Simulation summary

When a carbon atom occupying an arsenic lattice site (C$_{\mathrm{As}}$) in K$_{2}$LiInAs$_{2}$ (space group Cmce, #64) (reduced coordinates (0.25, 0.4, 0.25), position 8e) is calculated with r2SCAN+rVV10 with HSE06 band edges, the emission FWHM at 300 K for electron capture in charge state 0 is 0.30 eV. We ran DD-RSH-CAM on a missing oxygen atom (v$_{\mathrm{O}}$) in ordered Ba$_{0.25}$Sr$_{0.75}$TiO$_{3}$ (space group I4mm, #107) (8c lattice site at (0.25, 0.25, 0.51) in reduced coordinates) (remark: further charges may be stable; By its imaginary polar vibration the perfect crystal would distort at 0 K, and these numbers are for the undistorted form) and found that its spectral width of the emission at T = 300 K (h⁺ capture, initial q = +1) is 0.73 eV.